DFT results

formula & space group & case & functional & binding energy shift [eV] & initial state part of the shift [eV] & screening part of the shift [eV] \\
\hline
rhombohedral RbTmO$_2$ & #166 & Tm 3d XPS peak, reference: thulium, in space group 194 & r2SCAN meta-GGA & -1.01 & -3.76 & 2.75 \\